Computed values

| compound | symmetry | system | method | remark | result |
|---|---|---|---|---|---|
| rhombohedral CoV₂RuO₆ | R3, no. 146 | +2% (0001) biaxial strain, out-of-plane dimension fixed | r2SCAN | doubtful | mean distance to the nearest neighbour 1.958 Å; shortest distance from Co to its first shell of neighbours 1.994 Å; longest distance from Co to its first shell of neighbours 2.189 Å |
| GeBi2Te4 | R-3m | sheet, 2 layers | rev-vdW-DF2 | - | mean distance to the nearest neighbour 3.043 Å; height between the outermost atoms 24.97 Å; mean spacing of the layers 13.92 Å |
| trigonal ordered Ga₀.₅Al₀.₅P | P3m1, no. 156 | constrained to the GaAlAs₂ lattice | PBE | - | mean distance to the nearest neighbour 2.481 Å; mean distance from the P site to its 4 nearest neighbours 2.486 Å |
| cubic ordered Zn₀.₂₅Cd₀.₇₅O | P4̄3m, no. 215 | +1% (111) biaxial strain, out-of-plane dimension fixed | PBE | - | mean distance to the nearest neighbour 2.107 Å; shortest distance from Zn to its first shell of neighbours 2.026 Å; longest distance from Zn to its first shell of neighbours 2.029 Å |